r2SCAN run on RuCs₂F₂IBr₃ (space group No. 42) finished: cell volume V = 1242 Å³, number of atoms in the cell = 36
BLYP run on tetragonal TlS (space group I4/mcm) finished: cell volume V = 497.8 Å³, number of atoms in the cell = 16
SG4 run on Ge₂Sc (space group No. 69) finished: cell volume V = 215.8 Å³, number of atoms in the cell = 12
PET-OMAD-S (machine-learned potential) run on GeSi₇C₈ (space group No. 160) finished: cell volume V (hexagonal axes, 48 atoms) = 505.8 Å³, volume per atom = 10.54 Å³